compound; symmetry; theory; remark; result
Sn2Zr2CGe3; R3m; r2SCAN; -; unit cell volume (hexagonal axes, Z = 3) 595.7 Å³
tetragonal MgGa2Te4; I422; r2SCAN; -; "unit cell volume 420.0 Å³; number of formula units Z 2"
triclinic CuNbO3; P-1; PBEsol; -; unit cell volume (Z = 2) 122.6 Å³
trigonal AlB2P2Sb; P3m1; PBEsol; -; "unit cell volume 99.54 Å³; number of formula units Z 1"
monoclinic Zn2AsBr; P2; PET-MAD-S 1.6+D3(BJ) (machine-learned potential); -; "unit cell volume 272.5 Å³; number of formula units Z 3"
orthorhombic Ra(XeF2)5(AsF6)2; Fmmm; r2SCAN; -; "unit cell volume (Z = 4) 2278 Å³; volume per atom 18.98 Å³"
CaPt(CN)2; Cmcm; PBE; -; "unit cell volume (Z = 4) 424.6 Å³; volume per atom 17.69 Å³"
B2 LiMg; Pm-3m; r2SCAN; -; "unit cell volume 40.26 Å³; number of formula units Z 1"
trigonal Bi4CdTe7; P-3m1; r2SCAN+D4; -; "unit cell volume 409.0 Å³; number of atoms in the cell 12"
MgMn2MoO6; P21; r2SCAN+U; -; "unit cell volume (Z = 4) 465.2 Å³; volume per atom 11.63 Å³"
Sn2Si3Ge3; Cm; Hartree-Fock+SOC; -; "unit cell volume 404.7 Å³; number of atoms in the cell 16"
Mg2ZrTiO6; I4/m; PBE+U; -; "unit cell volume 234.0 Å³; number of formula units Z 2"
trigonal In2Se3; P-3m1; r2SCAN+rVV10; -; unit cell volume (Z = 1) 129.3 Å³
trigonal GeSiCSn; P3m1; PBE; -; "unit cell volume 147.7 Å³; number of atoms in the cell 8"
beta-Ga2Se3; Cc; optB88-vdW; -; "unit cell volume 507.1 Å³; number of atoms in the cell 20"
monoclinic Ac(CN2)F; P21/m; r2SCAN; -; "unit cell volume 146.6 Å³; number of atoms in the cell 10"
orthorhombic Na2CdCl4; Imma; r2SCAN; -; unit cell volume (28 atoms) 731.4 Å³
Mn2PI; Cm; MACE-MPA-0 (machine-learned potential); doubtful; unit cell volume (8 atoms) 166.4 Å³
cubic TiO2; Fm-3m; LDA; -; "unit cell volume 106.7 Å³; number of formula units Z 4"
Rh3Al3Si; R-3m; PET-OMat-S (machine-learned potential); -; "unit cell volume (hexagonal axes) 310.4 Å³; number of formula units Z 3"
tetragonal KCdP; P4/nmm; PBEsol; -; "unit cell volume 150.2 Å³; number of atoms in the cell 6; volume per atom 25.03 Å³"
trigonal K7AgV8Te8O48; P-3; r2SCAN; -; "unit cell volume 1051 Å³; number of atoms in the cell 72"
α-Ti; P63/mmc; PET-MAD-S 1.6 (machine-learned potential); -; "unit cell volume 34.89 Å³; number of atoms in the cell 2"
triclinic C7H11N3O2S; P-1; r2SCAN+rVV10; -; "unit cell volume (48 atoms) 426.7 Å³; volume per atom 8.890 Å³"